crystal, symmetry, method, result
tetragonal Nb2Mo3, #139, optB88-vdW, unit cell volume (10 atoms) 167.8 Å³
monoclinic Rb2Na3(N3)5, #12, r2SCAN, unit cell volume 676.4 Å³; number of formula units Z 2
WMoN, P2/m, PBEsol, unit cell volume 70.96 Å³; number of atoms in the cell 6
tetragonal CsKCaH4, #107, PBEsol+D3(BJ), unit cell volume (Z = 2) 275.1 Å³
trigonal LaPtTaO6, #149, r2SCAN, unit cell volume (Z = 1) 125.4 Å³
rhombohedral RbNa4AuP2, #166, PET-MAD-S 1.6+D3(BJ) (machine-learned potential), "unit cell volume (hexagonal axes, Z = 3) 593.8 Å³"
Ca2Mg(BO3)2, R-3m, r2SCAN, "unit cell volume (hexagonal axes, 33 atoms) 347.8 Å³"
tetragonal MoCo4, #87, MACE-MPA-0 (machine-learned potential), unit cell volume (10 atoms) 114.8 Å³
orthorhombic Pt4In, #74, PBEsol, unit cell volume 320.7 Å³; number of formula units Z 4
cubic IrPt7Si4, #215, r2SCAN, unit cell volume (Z = 1) 183.0 Å³
rhombohedral HfSn2S3Se3, #146, r²SCAN+D3(BJ), unit cell volume (hexagonal axes) 668.9 Å³; number of atoms in the cell 27
tetragonal NbAlN2, #141, LDA, unit cell volume (16 atoms) 153.1 Å³
cubic Zr3Sn, #221, PET-MAD-S 1.6 (machine-learned potential), unit cell volume 88.05 Å³; number of atoms in the cell 4; volume per atom 22.01 Å³
Y8C3N, R-3m, r²SCAN+rVV10, unit cell volume (hexagonal axes) 804.6 Å³; number of atoms in the cell 36
triclinic W2OsTe4, #2, r2SCAN, unit cell volume 364.4 Å³; number of atoms in the cell 14; volume per atom 26.03 Å³
triclinic HfZrNbVN4, #1, SOGGA, unit cell volume (Z = 2) 169.9 Å³; volume per atom 10.62 Å³